- AlGa5P6 (Cm, No. 8): PBEsol cell volume (24 atoms) 483.8 Å³
- In2CuAu8 (Immm, No. 71): PBEsol cell volume V (Z = 2) 394.9 Å³, volume per atom 17.95 Å³
- ZnIrGe (P4/nmm, No. 129): r2SCAN volume of the unit cell 95.34 Å³, number of formula units Z 2
- Sn3Cu2Ni2 (Amm2, No. 38): vdW-DF2 conventional cell volume 278.2 Å³, number of formula units Z 2, volume per atom 19.87 Å³
- NbZrP (P-62m, No. 189): r2SCAN volume of the unit cell 153.4 Å³, number of formula units Z 3, volume per atom 17.04 Å³
- SrBaAsI (R3m, No. 160): MACE-MPA-0 (machine-learned potential) cell volume (hexagonal axes, Z = 3) 473.6 Å³
- BiSrBaCl (P4/mmm, No. 123): r2SCAN unit cell volume 153.5 Å³, number of formula units Z 1
- GeScInSe4 (I-4m2): PET-OMat-S (machine-learned potential) volume of the conventional unit cell 347.2 Å³, number of formula units Z 2, volume per atom 24.80 Å³
- BaMgHg2Al2 (P-3m1): r2SCAN unit cell volume 149.8 Å³, number of atoms in the cell 6, volume per atom 24.96 Å³
- NiRuGeSi (Pmn21, No. 31): LDA cell volume V 104.3 Å³, number of atoms in the cell 8
- VTaMgO6 (Cm, No. 8): PBEsol+U unit cell volume (18 atoms) 210.4 Å³
- 1T-HfS2: PET-MAD-S 1.6+D3(BJ) (machine-learned potential) unit cell volume (Z = 1) 67.21 Å³
- Zn2HgO3 (P3m1, No. 156): r2SCAN unit-cell volume 80.92 Å³, number of formula units Z 1
- Sb4Se3SI4 (Pm, No. 6): PBE+D3(BJ) volume of the unit cell 363.1 Å³, number of atoms in the cell 12
- AuCs4SF (I4mm, No. 107): r2SCAN+rVV10 cell volume V (14 atoms) 535.2 Å³, volume per atom 38.23 Å³
- CsPd4Zn2As2 (P4/mmm): r2SCAN+rVV10 unit cell volume (Z = 1) 176.9 Å³
- AlBe2CuO4 (R-3m, No. 166): r2SCAN+U unit cell volume (hexagonal axes) 199.2 Å³, number of atoms in the cell 24, volume per atom 8.300 Å³
- Ru3ErO9 (P-3m1, No. 164): r2SCAN volume of the unit cell 328.1 Å³, number of atoms in the cell 26
- CuZnV3 (I4mm, No. 107): PBEsol volume of the unit cell (10 atoms) 127.7 Å³
- RbTlSiS3 (C2/m): r2SCAN+rVV10 unit cell volume 664.6 Å³, number of atoms in the cell 24
- PtIn7V7O32S (P1, No. 1): r2SCANh unit cell volume (Z = 1) 642.2 Å³
- AlNi2Ho2 (Immm, No. 71): r2SCAN volume of the unit cell (10 atoms) 181.8 Å³
- GaInSbAs (Pmm2, No. 25): PET-MAD-S 1.6 (machine-learned potential) volume of the conventional unit cell 114.4 Å³, number of formula units Z 1
- HfPtS2Se2 (P2/m): r2SCAN+D3(BJ)-ATM unit cell volume (6 atoms) 135.7 Å³, volume per atom 22.61 Å³